MgCO₃ in P321, at T = 300 K by DFT-r2SCAN → median mean free path Λ of thermal energy carriers 19 nm, median speed of heat-carrying phonons 4.2 km s⁻¹, τ_median of heat-conducting phonons 4.4 ps